Q: What does r2SCAN and r2SCAN+rVV10 give for silver zinc indium telluride (AgZn2InTe4) in I-42m, No. 121 (remark: signs depend on the cell's orientation)?
A: The ionic contribution to the Pockels coefficient r63 is -0.36 pm/V and the ionic contribution to the Pockels coefficient r41 is -0.39 pm/V.

Task: estimate the r2SCAN meta-GGA result for strontium lanthanum fluoride (SrLa2F8) in Cm, No. 8 (remark: signs depend on the cell's orientation).
Answer: ionic contribution to the Pockels coefficient r13 0.79 pm/V, ionic contribution to the Pockels coefficient r11 -0.69 pm/V, ionic contribution to the Pockels coefficient r33 0.37 pm/V, ionic contribution to the Pockels coefficient r21 -0.22 pm/V, ionic contribution to the Pockels coefficient r53 0.14 pm/V and ionic contribution to the Pockels coefficient r42 -0.11 pm/V

Q: What does r2SCAN meta-GGA give for Cd2Ge2AsP3 in C2, No. 5 (remark: signs depend on the cell's orientation)?
A: The ionic contribution to the Pockels coefficient r61 is -0.40 pm/V, the ionic contribution to the Pockels coefficient r43 is 0.47 pm/V, the ionic contribution to the Pockels coefficient r12 is -0.41 pm/V, the ionic contribution to the Pockels coefficient r32 is 0.42 pm/V, the ionic contribution to the Pockels coefficient r41 is 0.14 pm/V and the ionic contribution to the Pockels coefficient r52 is 0.25 pm/V.

Q: What does r2SCAN meta-GGA give for CoPS in Pca21 (remark: signs depend on the cell's orientation)?
A: The ionic contribution to the Pockels coefficient r33 is -0.35 pm/V, the ionic contribution to the Pockels coefficient r23 is 0.27 pm/V, the ionic contribution to the Pockels coefficient r42 is 0.03 pm/V, the ionic contribution to the Pockels coefficient r13 is 0.05 pm/V and the ionic contribution to the Pockels coefficient r51 is -0.04 pm/V.

Task: estimate the r2SCAN and r2SCAN+rVV10 result for Sn2SeS in Pmc2_1, No. 26 (remark: signs depend on the cell's orientation).
Answer: ionic contribution to the Pockels coefficient r33 -7.03 pm/V, ionic contribution to the Pockels coefficient r23 -2.38 pm/V, ionic contribution to the Pockels coefficient r13 -1.30 pm/V, ionic contribution to the Pockels coefficient r51 -1.14 pm/V and ionic contribution to the Pockels coefficient r42 -0.99 pm/V

Task: estimate the r2SCAN and r2SCAN+rVV10 result for Au3NbTe2Se2 in Cmm2 (remark: signs depend on the cell's orientation).
Answer: ionic contribution to the Pockels coefficient r42 0.58 pm/V, ionic contribution to the Pockels coefficient r23 0.40 pm/V, ionic contribution to the Pockels coefficient r13 -1.32 pm/V, ionic contribution to the Pockels coefficient r33 0.52 pm/V and ionic contribution to the Pockels coefficient r51 -0.51 pm/V

Task: estimate the r2SCAN meta-GGA result for Y2GeWO8 in I-4, No. 82 (remark: signs depend on the cell's orientation).
Answer: ionic contribution to the Pockels coefficient r41 -2.58 pm/V, ionic contribution to the Pockels coefficient r63 -2.15 pm/V, ionic contribution to the Pockels coefficient r13 -1.74 pm/V and ionic contribution to the Pockels coefficient r51 -0.90 pm/V

Q: What does r2SCAN meta-GGA give for InGa2N3 in Cmc21 (remark: signs depend on the cell's orientation)?
A: The ionic contribution to the Pockels coefficient r33 is -1.36 pm/V, the ionic contribution to the Pockels coefficient r13 is 0.85 pm/V, the ionic contribution to the Pockels coefficient r23 is 0.85 pm/V, the ionic contribution to the Pockels coefficient r51 is 0.48 pm/V and the ionic contribution to the Pockels coefficient r42 is 0.48 pm/V.

Task: estimate the r2SCAN meta-GGA result for Lu4Zr3O12 in P1 (remark: signs depend on the cell's orientation).
Answer: ionic contribution to the Pockels coefficient r62 -1.21 pm/V, ionic contribution to the Pockels coefficient r11 -0.88 pm/V, ionic contribution to the Pockels coefficient r12 0.78 pm/V, ionic contribution to the Pockels coefficient r21 -0.62 pm/V, ionic contribution to the Pockels coefficient r13 -0.60 pm/V and ionic contribution to the Pockels coefficient r61 0.58 pm/V

Task: estimate the r2SCAN meta-GGA result for Cu2Ga2SeS3 in C2, No. 5 (remark: signs depend on the cell's orientation).
Answer: ionic contribution to the Pockels coefficient r43 -0.57 pm/V, ionic contribution to the Pockels coefficient r32 -0.55 pm/V, ionic contribution to the Pockels coefficient r63 -0.52 pm/V, ionic contribution to the Pockels coefficient r52 -0.48 pm/V, ionic contribution to the Pockels coefficient r41 -0.41 pm/V and ionic contribution to the Pockels coefficient r12 0.79 pm/V